La₃NiGaS₇ (P6₃) by r²SCAN → Pugh's ductility index (B/G) 2.10, compressional wave velocity 4.50 km s⁻¹, transverse elastic wave velocity vt 2.43 km s⁻¹, mean acoustic wave velocity 2.71 km s⁻¹, Debye temperature TD 285 K, theoretical minimum κL 0.65 W/m-K
Ba(PF6)F (P-1) by r²SCAN → Pugh's ductility index (B/G) 2.01, compressional wave velocity 3.53 km s⁻¹, transverse elastic wave velocity vt 1.93 km s⁻¹, mean acoustic wave velocity 2.15 km s⁻¹, Debye temperature TD 269 K, theoretical minimum κL 0.73 W/m-K
MgCoGa₂ (P2₁/c) by r²SCAN (remark: metallic, and in good metals electrons carry most of the heat) → Pugh's ductility index (B/G) 1.59, compressional wave velocity 5.39 km s⁻¹, transverse elastic wave velocity vt 3.15 km s⁻¹, mean acoustic wave velocity 3.50 km s⁻¹, Debye temperature TD 423 K, theoretical minimum κL 1.1 W/m-K
Ca₅Pd₄In (P4/mmm) by r²SCAN (remark: metallic, and in good metals electrons carry most of the heat) → Pugh's ductility index (B/G) 2.65, compressional wave velocity 3.89 km s⁻¹, transverse elastic wave velocity vt 1.95 km s⁻¹, mean acoustic wave velocity 2.18 km s⁻¹, Debye temperature TD 229 K, theoretical minimum κL 0.54 W/m-K
CrMnB (C2/m) by r²SCAN (remark: metallic, and in good metals electrons carry most of the heat) → Pugh's ductility index (B/G) 1.02, compressional wave velocity 7.68 km s⁻¹, transverse elastic wave velocity vt 5.01 km s⁻¹, mean acoustic wave velocity 5.49 km s⁻¹, Debye temperature TD 773 K, theoretical minimum κL 2.2 W/m-K
Ca2IrPt3Si4 (P-4m2) by r²SCAN (remark: metallic, and in good metals electrons carry most of the heat) → Pugh's ductility index (B/G) 2.24, compressional wave velocity 5.05 km s⁻¹, transverse elastic wave velocity vt 2.67 km s⁻¹, mean acoustic wave velocity 2.99 km s⁻¹, Debye temperature TD 346 K, theoretical minimum κL 0.87 W/m-K
MnV(PO₄)₂F₂ (P1̄) by r2SCAN+U → Pugh's ductility index (B/G) 1.50, compressional wave velocity 5.80 km s⁻¹, transverse elastic wave velocity vt 3.44 km s⁻¹, mean acoustic wave velocity 3.81 km s⁻¹, Debye temperature TD 497 K, theoretical minimum κL 1.4 W/m-K
TaNiPt₂ (Pmmn) by r²SCAN (remark: metallic, and in good metals electrons carry most of the heat) → Pugh's ductility index (B/G) 2.72, compressional wave velocity 4.73 km s⁻¹, transverse elastic wave velocity vt 2.35 km s⁻¹, mean acoustic wave velocity 2.64 km s⁻¹, Debye temperature TD 322 K, theoretical minimum κL 0.88 W/m-K
CoCr₄Te₈ (P3̄m1) by r²SCAN (remark: metallic, and in good metals electrons carry most of the heat) → Pugh's ductility index (B/G) 1.82, compressional wave velocity 3.39 km s⁻¹, transverse elastic wave velocity vt 1.91 km s⁻¹, mean acoustic wave velocity 2.12 km s⁻¹, Debye temperature TD 216 K, theoretical minimum κL 0.47 W/m-K
Ba₆PdAu (R3̄) by r²SCAN (remark: metallic, and in good metals electrons carry most of the heat) → Pugh's ductility index (B/G) 1.81, compressional wave velocity 2.26 km s⁻¹, transverse elastic wave velocity vt 1.27 km s⁻¹, mean acoustic wave velocity 1.42 km s⁻¹, Debye temperature TD 113 K, theoretical minimum κL 0.19 W/m-K
chromium nitride (CrN) (P6₃/mmc) by r²SCAN → Pugh's ductility index (B/G) 1.33, compressional wave velocity 9.25 km s⁻¹, transverse elastic wave velocity vt 5.67 km s⁻¹, mean acoustic wave velocity 6.26 km s⁻¹, Debye temperature TD 901 K, theoretical minimum κL 2.7 W/m-K
Hf2Pd3Pt (P4mm) by r²SCAN (remark: metallic, and in good metals electrons carry most of the heat) → Pugh's ductility index (B/G) 3.68, compressional wave velocity 4.14 km s⁻¹, transverse elastic wave velocity vt 1.85 km s⁻¹, mean acoustic wave velocity 2.09 km s⁻¹, Debye temperature TD 242 K, theoretical minimum κL 0.66 W/m-K
LiCl·H₂O (Cmcm) by r²SCAN → Pugh's ductility index (B/G) 1.80, compressional wave velocity 5.36 km s⁻¹, transverse elastic wave velocity vt 3.03 km s⁻¹, mean acoustic wave velocity 3.37 km s⁻¹, Debye temperature TD 450 K, theoretical minimum κL 1.3 W/m-K
calcium sulfite hemihydrate (Ca₂(SO₃)₂·H₂O) by r²SCAN → Pugh's ductility index (B/G) 2.28, compressional wave velocity 5.97 km s⁻¹, transverse elastic wave velocity vt 3.14 km s⁻¹, mean acoustic wave velocity 3.52 km s⁻¹, Debye temperature TD 445 K, theoretical minimum κL 1.2 W/m-K
Mg₅TiAu₆ (Immm) by r²SCAN (remark: metallic, and in good metals electrons carry most of the heat) → Pugh's ductility index (B/G) 2.56, compressional wave velocity 3.71 km s⁻¹, transverse elastic wave velocity vt 1.88 km s⁻¹, mean acoustic wave velocity 2.11 km s⁻¹, Debye temperature TD 242 K, theoretical minimum κL 0.62 W/m-K
potassium calcium carbonate fluoride (KCa(CO₃)F) (P6̄m2) by r²SCAN → Pugh's ductility index (B/G) 1.90, compressional wave velocity 6.20 km s⁻¹, transverse elastic wave velocity vt 3.45 km s⁻¹, mean acoustic wave velocity 3.84 km s⁻¹, Debye temperature TD 471 K, theoretical minimum κL 1.2 W/m-K
La₄YTe₅ (I4/mmm) by r2SCAN+rVV10 (remark: metallic, and in good metals electrons carry most of the heat) → Pugh's ductility index (B/G) 2.62, compressional wave velocity 3.80 km s⁻¹, transverse elastic wave velocity vt 1.91 km s⁻¹, mean acoustic wave velocity 2.14 km s⁻¹, Debye temperature TD 199 K, theoretical minimum κL 0.41 W/m-K
Y12Fe6Ge (Im-3) by r²SCAN (remark: metallic, and in good metals electrons carry most of the heat) → Pugh's ductility index (B/G) 2.28, compressional wave velocity 4.07 km s⁻¹, transverse elastic wave velocity vt 2.14 km s⁻¹, mean acoustic wave velocity 2.39 km s⁻¹, Debye temperature TD 245 K, theoretical minimum κL 0.55 W/m-K
C₂₆H₂₆Cd₂N₄O₁₀ (P1̄) by r2SCAN+rVV10 → Pugh's ductility index (B/G) 2.46, compressional wave velocity 3.65 km s⁻¹, transverse elastic wave velocity vt 1.87 km s⁻¹, mean acoustic wave velocity 2.10 km s⁻¹, Debye temperature TD 294 K, theoretical minimum κL 0.91 W/m-K
Pt₄Cu (I4/m) by r²SCAN (remark: metallic, and in good metals electrons carry most of the heat) → Pugh's ductility index (B/G) 3.98, compressional wave velocity 4.17 km s⁻¹, transverse elastic wave velocity vt 1.81 km s⁻¹, mean acoustic wave velocity 2.04 km s⁻¹, Debye temperature TD 249 K, theoretical minimum κL 0.72 W/m-K
NaLiPuCl₆ (P3̄1c) by r2SCAN+rVV10 → Pugh's ductility index (B/G) 2.09, compressional wave velocity 3.20 km s⁻¹, transverse elastic wave velocity vt 1.73 km s⁻¹, mean acoustic wave velocity 1.93 km s⁻¹, Debye temperature TD 197 K, theoretical minimum κL 0.43 W/m-K
Ca₂Co₂Ir₃B₄ (Fmmm) by r²SCAN (remark: metallic, and in good metals electrons carry most of the heat) → Pugh's ductility index (B/G) 1.72, compressional wave velocity 5.87 km s⁻¹, transverse elastic wave velocity vt 3.36 km s⁻¹, mean acoustic wave velocity 3.73 km s⁻¹, Debye temperature TD 475 K, theoretical minimum κL 1.3 W/m-K
InGeTe (R3̄m) by r2SCAN+rVV10 → Pugh's ductility index (B/G) 1.56, compressional wave velocity 3.11 km s⁻¹, transverse elastic wave velocity vt 1.83 km s⁻¹, mean acoustic wave velocity 2.03 km s⁻¹, Debye temperature TD 192 K, theoretical minimum κL 0.38 W/m-K
Sc4AsPTe2 (P2/m) by r²SCAN (remark: metallic, and in good metals electrons carry most of the heat) → Pugh's ductility index (B/G) 1.49, compressional wave velocity 5.53 km s⁻¹, transverse elastic wave velocity vt 3.29 km s⁻¹, mean acoustic wave velocity 3.64 km s⁻¹, Debye temperature TD 384 K, theoretical minimum κL 0.85 W/m-K
Ba₂SrLaS₄ (P2/m) by r2SCAN+rVV10 (remark: metallic, and in good metals electrons carry most of the heat) → Pugh's ductility index (B/G) 1.74, compressional wave velocity 4.76 km s⁻¹, transverse elastic wave velocity vt 2.71 km s⁻¹, mean acoustic wave velocity 3.02 km s⁻¹, Debye temperature TD 293 K, theoretical minimum κL 0.60 W/m-K
SrLaPt₄ (F4̄3m) by r²SCAN (remark: metallic, and in good metals electrons carry most of the heat) → Pugh's ductility index (B/G) 2.57, compressional wave velocity 3.95 km s⁻¹, transverse elastic wave velocity vt 2.00 km s⁻¹, mean acoustic wave velocity 2.24 km s⁻¹, Debye temperature TD 246 K, theoretical minimum κL 0.60 W/m-K
Fe₂ScF₉ (P3̄m1) by r2SCAN+U → Pugh's ductility index (B/G) 2.23, compressional wave velocity 7.58 km s⁻¹, transverse elastic wave velocity vt 4.02 km s⁻¹, mean acoustic wave velocity 4.49 km s⁻¹, Debye temperature TD 542 K, theoretical minimum κL 1.4 W/m-K
BaMgPF (P4/nmm) by r²SCAN → Pugh's ductility index (B/G) 1.66, compressional wave velocity 4.86 km s⁻¹, transverse elastic wave velocity vt 2.81 km s⁻¹, mean acoustic wave velocity 3.12 km s⁻¹, Debye temperature TD 330 K, theoretical minimum κL 0.74 W/m-K
NiCu₅ (Cmmm) by r²SCAN (remark: metallic, and in good metals electrons carry most of the heat) → Pugh's ductility index (B/G) 2.78, compressional wave velocity 5.27 km s⁻¹, transverse elastic wave velocity vt 2.60 km s⁻¹, mean acoustic wave velocity 2.92 km s⁻¹, Debye temperature TD 388 K, theoretical minimum κL 1.2 W/m-K
GaTi3VSe8 (R3m) by r²SCAN → Pugh's ductility index (B/G) 1.65, compressional wave velocity 4.47 km s⁻¹, transverse elastic wave velocity vt 2.59 km s⁻¹, mean acoustic wave velocity 2.87 km s⁻¹, Debye temperature TD 305 K, theoretical minimum κL 0.69 W/m-K
BaNbO₂N (P4mm) by r²SCAN → Pugh's ductility index (B/G) 1.58, compressional wave velocity 5.55 km s⁻¹, transverse elastic wave velocity vt 3.25 km s⁻¹, mean acoustic wave velocity 3.60 km s⁻¹, Debye temperature TD 438 K, theoretical minimum κL 1.1 W/m-K
Ta5Co4P4 (I4/m) by r²SCAN (remark: metallic, and in good metals electrons carry most of the heat) → Pugh's ductility index (B/G) 1.89, compressional wave velocity 5.85 km s⁻¹, transverse elastic wave velocity vt 3.26 km s⁻¹, mean acoustic wave velocity 3.63 km s⁻¹, Debye temperature TD 459 K, theoretical minimum κL 1.2 W/m-K